Simulation summary

- SrLaCuSe3 [P21/m], (010) face, thickness t = 6.2 Å: HSE computed E_gap 2.0 eV
- WO3 [P-421m], +1.5% biaxial strain in the (001) plane: WC computed E_gap 1.3 eV; vs experiment: unstrained WO3 (phase not stated): band gap = 2.8 eV (orthorhombic)